DFT results

According to DFT (PBEsol), SnPbGe<sub>2</sub> (tin lead germanide) (Pmc2<sub>1</sub>) (under biaxial strain of +1.6% in the (001) plane, other dimensions fixed) has a density of states within about 0.2 eV of the Fermi level of 0.106 states/eV per atom, an energy relative to the unstrained cell of 5.438 meV/atom and a mean in-plane stress, positive in tension of 1.746 GPa.
According to r2SCAN meta-GGA, the La-Pt-Al compound LaPtAl (C2/m) (fixed LaNiAl cell) has a density of states within about 0.2 eV of the Fermi level of 0.438 states/eV per atom, a shear modulus (Hill average) of 40.15 GPa, a Young's modulus (Hill average) of 108.5 GPa, a Poisson's ratio (Hill average) of 0.351, a longitudinal speed of sound in a polycrystal of 4.277 km/s and a transverse speed of sound in a polycrystal of 2.048 km/s.
At the DFT-LDA level, FeTe (P63/mmc) shows a density of states within about 0.2 eV of the Fermi level of 0.998 states/eV per atom, a mean Fermi velocity of 2.796 10⁵ m/s, a spin polarisation near the Fermi level of -43.36 % and a largest spin moment on one atom of 2.083 μB. Measurements on FeTe (P4/nmm) find an ordered moment of 2 μB (for Fe, approximate, slightly off-stoichiometric).
At the r2SCAN+SOC level, Nb6VPt (I4/mmm) shows a density of states within about 0.2 eV of the Fermi level of 0.815 states/eV per atom.
At the LDA+SOC level, the Ta-Fe-Ir-Al compound TaFeIrAl (F-43m) shows a density of states within about 0.2 eV of the Fermi level of 0.492 states/eV per atom, a largest spin moment on one atom of 0.986 μB and a largest orbital moment on one atom, in size of 0.009 μB.
According to r2SCAN meta-GGA, the Ti-In compound Ti<sub>2</sub>In (Cmcm) has a density of states within about 0.2 eV of the Fermi level of 0.860 states/eV per atom.
According to GAM, the Ca-Ir-In compound CaIrIn<sub>2</sub> (Cmcm) has a density of states within about 0.2 eV of the Fermi level of 0.464 states/eV per atom.
At the r2SCAN+rVV10 level, Ti5Ni3 (P4/mmm) shows a density of states within about 0.2 eV of the Fermi level of 0.960 states/eV per atom.
According to PBEsol+SOC, SmPtSi (I41md) has a density of states within about 0.2 eV of the Fermi level of 3.256 states/eV per atom, a largest spin moment on one atom of 5.304 μB and a largest orbital moment on one atom, in size of 2.104 μB.
According to r2SCAN meta-GGA, GdTiO<sub>3</sub> (gadolinium titanium oxide) (P6<sub>3</sub>/mmc) has a density of states within about 0.2 eV of the Fermi level of 0.513 states/eV per atom, a spin polarisation near the Fermi level of 41.16 % and a largest spin moment on one atom of 6.736 μB.
At the HSE06 hybrid DFT level, WC-type MoN (P-6m2) (shear strain of +2.25% between the [1-100] and [11-20] directions) shows a density of states within about 0.2 eV of the Fermi level of 0.441 states/eV per atom, a mean Fermi velocity of 7.741 10⁵ m/s, an energy relative to the unstrained cell of 3.784 meV/atom and a shear stress of 5.517 GPa.
At the DFT (PBEsol) level, the Nb-Ni compound Nb<sub>2</sub>Ni (I4/mcm) shows a density of states within about 0.2 eV of the Fermi level of 1.178 states/eV per atom, a shear modulus (Hill average) of 65.42 GPa, a Young's modulus (Hill average) of 177.7 GPa, an elastic constant C11 of 297.5 GPa, an elastic constant C12 of 180.9 GPa and an elastic constant C13 of 146.0 GPa.